Calculated properties

DFT-r2SCAN gives hexagonal LiCuZn<sub>2</sub> [No. 194] a unit cell volume of 115.9 Å³, a number of formula units Z of 2 and a volume per atom of 14.49 Å³.